Formula  Symmetry  Method  V/N [Å^3/atom]
MgSbO3  R-3  SevenNet-0 (machine-learned potential)  12.7